DFT results

Within r2SCAN+rVV10, a (201̄)-oriented monoclinic Ag₂In₂SeS₃ surface [C2] (terminated by S over In, from the bulk band edges) is found to have a surface ionization potential (IP) of 5.90 eV.